Simulation summary

* MgIn2GeN4 [I-42m], at 300 K: r²SCAN median heat-carrier MFP 290 nm, median velocity of the phonons responsible for heat conduction 3.5 km s⁻¹, median relaxation time of heat-carrying phonons 73 ps
* PbZr<sub>2</sub>Y [Cmcm, orthorhombic]: r²SCAN interband imaginary permittivity ε″ at 3 eV 14, interband imaginary permittivity ε″ at 5 eV 10
* LaPd7Zn5 [Imm2]: r²SCAN worst-axis ρ<sub>0λ</sub> 20.3 ×10⁻¹⁶ Ω m²
* cubic AlSb (100) with a tetragonal CoPt (001) overlayer: r2SCAN+rVV10 with HSE06 band edges (remark: this method failed a lab check: a barrier's change between two metals on one substrate) φ<sub>Bn</sub> 1.18 eV, φ<sub>Bp</sub> 0.372 eV